Cd2ZnTe2S (Cmc21) was studied in strained cells' levels (r²SCAN, without spin-orbit coupling), where its deformation potential Ξ of the conduction band equals 5.7 eV.
wurtzite-stannite Cu2ZnGeS4 was studied in strained cells' levels (r²SCAN, without spin-orbit coupling), where its deformation potential Ξ of the conduction band equals 6.3 eV.